Computed values

We ran r2SCAN+rVV10 on RbNaCd2Cl6 (C2/c) and found that its calculated bandgap is 3.78 eV.

We ran HSE06 on FeMn2Ni4Pt (Cmmm) and found that its calculated bandgap is 0.00 eV.

We ran HSE06 on CuLi2Se4Ta (P-42m) and found that its calculated bandgap is 2.77 eV.

We ran HSE06 on beta-O2Se (Pmc21) and found that its calculated bandgap is 5.20 eV.

When CHf2O (I41/amd) is calculated with HSE12s+SOC, the calculated bandgap is 0.00 eV.

We ran rev-vdW-DF2 on NaLaIn2Cl6 (R3) and found that its calculated bandgap is 3.51 eV.

We ran HISS on Gd3OSc (Pm-3m) (+1.2% biaxial strain in the (001) plane) (remark: not the ground state) and found that its calculated bandgap is 0.00 eV.

We ran M05 on Cd3Se2Te (Pmm2) (on the lattice of Hg3Se2Te) and found that its calculated bandgap is 2.32 eV.